Simulation summary

r2SCAN+rVV10 gives Sb$_{2}$Te$_{2}$Se (space group R3m) a valence-band separation E$_{v1}$ − E$_{v2}$ of 0.45 eV.
r²SCAN gives Be3AlH9 (space group Cc) a valence-band separation E$_{v1}$ − E$_{v2}$ of 0.09 eV.
r2SCAN+rVV10 predicts that C$_{6}$H$_{14}$AgClN$_{2}$O$_{4}$ (space group P2$_{1}$/m) has a valence-band separation E$_{v1}$ − E$_{v2}$ of 0.02 eV.
r²SCAN predicts that In2PaTaO8 (space group Cmmm) has a valence-band separation E$_{v1}$ − E$_{v2}$ of 0.00 eV.
r2SCAN+rVV10 predicts that ordered AgAlTe$_{0.5}$Se$_{1.5}$ (space group C2) has a valence-band separation E$_{v1}$ − E$_{v2}$ of 0.15 eV.
r2SCAN+rVV10 gives RaSrBiI (space group R3m) a valence-band separation E$_{v1}$ − E$_{v2}$ of 0.00 eV.
r²SCAN predicts that SrSb2O6 (space group P63/mcm) has a valence-band separation E$_{v1}$ − E$_{v2}$ of 0.14 eV.
r²SCAN gives Ca$_{2}$BiScO$_{6}$ (space group P2$_{1}$/c) a valence-band separation E$_{v1}$ − E$_{v2}$ of 0.00 eV.